| Formula | Space group | System | Method | Remark | Result |
|---|---|---|---|---|---|
| B4 Ba5 F2 O12 Zn2 | C2/c, No. 15 | - | DFT-r2SCAN | - | upper limit of the phonon spectrum 1373 cm^-1; highest LO phonon frequency at Γ 1373 cm^-1; centroid of the phonon DOS 413 cm^-1; first-moment Debye temperature 793 K; largest phonon DOS gap 258 cm^-1; energy of zero-point lattice vibrations 76.9 meV atom⁻¹ |
| Fe1 Ge1 La1 N1 | P4/nmm, No. 129 | - | DFT-r2SCAN | - | elastic tensor component C11 171 GPa; elastic tensor component C12 99.0 GPa; elastic tensor component C13 78.6 GPa; elastic tensor component C33 244 GPa; elastic tensor component C44 72.4 GPa; elastic tensor component C66 70.8 GPa |
| Ag1 Ca1 Mg4(101) | Pmma, No. 51 | top layer Mg, then Ca and, on the other side, top layer Ca, then Mg | DFT-r2SCAN | - | average surface energy 0.78 J m-2; average isotropic surface stress (positive = tensile) 0.2 N/m |
| BaCuTeO6 | P-31m | - | MS-PBEl | doubtful: it includes the strain energy of another functional's geometry | energy relative to the P312 ordering 218.5 meV atom⁻¹ |
| Lu1 S4 Ta1 | C2/c, No. 15 | +0.5% uniaxial strain along [001] | HSE12+SOC | - | theoretical bandgap energy 1.44 eV |
| Cs4K4CrO5(N3)3F | P1 | - | r2SCAN+rVV10 | - | heat of formation -1.14 eV atom⁻¹ |
| F-43m ZnTe(110) on Fm-3m PbS(110), fit 3 | - | - | r2SCAN+rVV10 | - | separation work 0.826 J m-2; d_min (film–substrate) 2.33 Å; dipole-induced potential shift at the interface 0.760 eV |
| SnNS | P21/c | electrons | r2SCAN+SOC | - | Seebeck coefficient α for a doping density of 1e+18/cm³ at 300 K -504 uV/K; Seebeck coefficient α for a doping density of 1e+19/cm³ at 300 K -307 uV/K; Seebeck coefficient α for a doping density of 1e+20/cm³ at 300 K -132 uV/K |
| Cr1 Ni2 Zn1 | P4/mmm, No. 123 | - | DFT-r2SCAN | - | dNN(Ni–Zn) 2.51 Å; dNN(Cr–Ni) 2.54 Å |
| P2 Pd3 S2 Se6 | P3̄m1, No. 164 | - | r2SCAN+SOC | The undoped crystal's own electrons and holes change the coefficient by 10 μV/K or more up to 10¹⁸ per cm³ at 900 K, and the second set's often at heavier doping and lower temperature too. Those values hang on the gap, and on giving electrons and holes the same relaxation time. r2SCAN usually makes a gap too narrow. HSE06 gives these bands a gap of 2.07 eV | intrinsic electrical conductivity divided by the relaxation time at 900 K 0.0022 ×10¹⁸ per Ω m s |
| WC-type zirconium monotelluride | - | +0.8% biaxial strain in the (10-10) plane | rSCAN | - | density of states within about 0.2 eV of the Fermi energy 0.144 states/eV per atom; strain energy 1.583 meV atom⁻¹; half-trace of the in-plane stress tensor (compression negative) 1.366 GPa |
| Ba2 Hf1 O6 Ti1(100) | P4mm, No. 99 | - | r2SCAN+rVV10 | - | E_surf 1.62 J m-2 |
| Mg2MoRh5B2 | P4/mbm | - | DFT-r2SCAN | - | number of electrons in occupied 4d states per Mo atom 5.1; occupied Mo 4d band centre relative to EF -3.04 eV; number of electrons in occupied 4d states per Rh atom 8.3; occupied Rh 4d band centre relative to EF -3.30 eV; number of electrons in occupied 2p states per B atom 2.5; occupied B 2p band centre relative to EF -4.91 eV |
| Ag1 Al1 Mg2 Te4 | I4̄2m, No. 121 | F replacing Te (F(Te)) | r2SCAN+rVV10 with HSE06 band edges | - | E_ZPL (electron capture, initial charge 0) 1.59 eV; structural relaxation energy after a defect of charge 0 captures an electron 0.52 eV; mean phonon energy ħω for electron capture at q = 0 26 meV; lower limit on the Huang–Rhys factor for electron capture by a center of charge 0 19.9; classical electron capture barrier for charge state 0 0.54 eV; emission maximum assuming radiative electron capture by a center of charge 0 1.06 eV |
| a-Ta₆₅Ir₂₁Si₁₄ | - | - | DFT-r2SCAN | a learned potential made the glass | density 15.9 g/cm3 |
| C1 Ga1 La1 Sc1 Y1 | Pmmm, No. 47 | -1.6% biaxial strain in the (001) plane | DFT-r2SCAN | - | maximum first-shell bond length around scandium 2.234 Å; lattice strain perpendicular to the (001) planes 0.953 % |
| Mg2 Se4 W1 | C2/m, No. 12 | - | r2SCAN+rVV10 | - | theoretical bandgap energy 0.36 eV |
| Cu1 Er1 S3 Sr1 | Cmcm, No. 63 | - | r2SCAN+SOC | - | thermopower S (undoped, a direction, 900 K) -455 uV/K; intrinsic b-axis thermopower at 900 K -584 uV/K; undoped thermopower at 900 K with ∇T along c -205 uV/K |
| Mn2 Mo1 O6 | Cm, No. 8 | - | r2SCAN+U | - | K0 77 GPa |
| YCo(CN)₆ (yttrium hexacyanocobaltate) | P6₃/mmc, No. 194 | electrons | r2SCAN+SOC | - | Seebeck coefficient α for a doping density of 1e+18/cm³ at 600 K -692 uV/K; Seebeck coefficient α for a doping density of 1e+19/cm³ at 600 K -494 uV/K; Seebeck coefficient α for a doping density of 1e+20/cm³ at 600 K -301 uV/K; Seebeck coefficient α for a doping density of 1e+21/cm³ at 600 K -139 uV/K |
| As4 Hf1 Ni3 Pd1 Zr2 | Pm, No. 6 | - | DFT-r2SCAN | - | Hf 5d projected DOS at the Fermi level (states/eV per Hf atom) 0.23; Zr 4d projected DOS at the Fermi level (states/eV per Zr atom) 0.24; Ni 3d projected DOS at the Fermi level (states/eV per Ni atom) 0.17; Pd 4d projected DOS at the Fermi level (states/eV per Pd atom) 0.062; As 4s projected DOS at the Fermi level (states/eV per As atom) 0.005; As 4p projected DOS at the Fermi level (states/eV per As atom) 0.064 |
| Ga1 Ge1 Na1 | P6₃/mmc, No. 194 | - | DFT-r2SCAN | - | K0 37 GPa |
| Al1 Hf1 N1 Sc2 | P4/mmm, No. 123 | - | DFT-r2SCAN | - | number of electrons in occupied 3d states per Sc atom 1.8; occupied Sc 3d band centre relative to EF -2.35 eV; number of electrons in occupied 5d states per Hf atom 2.9; occupied Hf 5d band centre relative to EF -2.60 eV; number of electrons in occupied 3p states per Al atom 2.6; occupied Al 3p band centre relative to EF -2.36 eV |
| I1 O6 Pb1 Rb1 | P6₃22, No. 182 | - | DFT-r2SCAN | - | magnitude of e²qQ/h at the O site 8.56 MHz; O NQR frequency ν_NQR (highest line) 2.39 MHz |
| Cd1 Hg1 Mg2 Te4 | P3m1, No. 156 | -1% biaxial strain in the (0001) plane | TASK | - | theoretical bandgap energy 1.39 eV |
| Zn2MnTe3 | Cc | - | r2SCAN+rVV10 | - | size of the spin moment per manganese atom with spin-orbit interaction included 4.33 μ_B |
| Pt9 Sb1 Zn2 | P4/mmm, No. 123 | - | DFT-r2SCAN | - | Pt 5d projected DOS at the Fermi level (states/eV per Pt atom) 0.67; Zn 3d projected DOS at the Fermi level (states/eV per Zn atom) 0.009; Sb 5s projected DOS at the Fermi level (states/eV per Sb atom) 0.013; Sb 5p projected DOS at the Fermi level (states/eV per Sb atom) 0.11 |
| WMn2Pt9 | P4/mmm | - | DFT-r2SCAN | - | W 5d projected DOS at the Fermi level (states/eV per W atom) 0.63; Mn 3d projected DOS at the Fermi level (states/eV per Mn atom) 0.090; Pt 5d projected DOS at the Fermi level (states/eV per Pt atom) 0.57 |
| Au1 Cu1 Li8 | I4₁/a, No. 88 | - | DFT-PBEsol | - | density of states within about 0.4 eV of the Fermi energy 0.366 states/eV per atom; AuLi₄–CuLi₄ mixing energy (I4/m endmembers as reference) 0.408 meV atom⁻¹ |
| K4FeTe3 | C2/m | - | DFT-r2SCAN | - | density 3.13 g/cm3; cohesive energy 2.77 eV atom⁻¹ |
| CdS(110) (F4̄3m)/AgAlO₂(101̄0) (P6₃/mmc) junction | - | - | r2SCAN+rVV10 | - | separation work 0.633 J m-2; d_min (film–substrate) 2.27 Å; dipole-induced potential shift at the interface 0.299 eV |
| F5 In1 Zr1 | C2/c, No. 15 | - | DFT-r2SCAN | - | magnitude of e²qQ/h at the Zr site 62.8 MHz; Zr NQR frequency ν_NQR (highest line) 18.5 MHz |